Simulation summary

1. InSnSe (I4/mmm), 119Sn Mössbauer spectrum: r2SCAN+rVV10 average isomer shift relative to CaSnO<sub>3</sub> or SnO<sub>2</sub> 2.43 mm/s
2. Sn<sub>8</sub>AgPd<sub>2</sub> (C2/m), Sn-119 Moessbauer spectrometry: r2SCAN average isomer shift relative to CaSnO<sub>3</sub> or SnO<sub>2</sub> 2.48 mm/s
3. Sn<sub>3</sub>MgBr<sub>8</sub> (C222), Sn-119 Moessbauer spectrometry: r2SCAN+rVV10 average isomer shift relative to CaSnO<sub>3</sub> or SnO<sub>2</sub> 4.17 mm/s
4. Sn<sub>5</sub>RhBa (P4/mmm), Sn-119 Moessbauer spectrometry: r2SCAN average isomer shift relative to CaSnO<sub>3</sub> or SnO<sub>2</sub> 2.42 mm/s
5. Sn<sub>4</sub>Pb<sub>3</sub>Ce<sub>3</sub> (Cmmm), Sn-119 Moessbauer spectrometry: r2SCAN average isomer shift relative to CaSnO<sub>3</sub> or SnO<sub>2</sub> 2.28 mm/s
6. Sn<sub>3</sub>Au<sub>4</sub>AgCa<sub>2</sub> (P-4m2), Sn-119 Moessbauer spectrometry: r2SCAN average isomer shift relative to CaSnO<sub>3</sub> or SnO<sub>2</sub> 1.83 mm/s
7. Sn<sub>2</sub>Ir<sub>2</sub>Ce (P4/nmm), Sn-119 Moessbauer spectrometry: r2SCAN average isomer shift relative to CaSnO<sub>3</sub> or SnO<sub>2</sub> 1.50 mm/s
8. Sn<sub>3</sub>InAu<sub>2</sub> (Ibam), Sn-119 Moessbauer spectrometry: r2SCAN average isomer shift relative to CaSnO<sub>3</sub> or SnO<sub>2</sub> 2.64 mm/s
9. SnAl<sub>2</sub>Y<sub>6</sub> (Immm), Sn-119 Moessbauer spectrometry: r2SCAN average isomer shift relative to CaSnO<sub>3</sub> or SnO<sub>2</sub> 1.78 mm/s